We ran derived from r²SCAN and from AFQMC on cohesion (with the RPA's size correction) on BeO in Fm-3m, No. 225 and found that its AFQMC cohesive energy per unit volume is 0.956 eV/Å³.